First-principles data

Formula	Functional	Calculated band gap [eV]
scheelite-type rubidium pertechnetate	DFT-r2SCAN	3.88